As (space group Pm-3m) by WC → conventional cell volume 20.34 Å³, number of atoms in the cell 1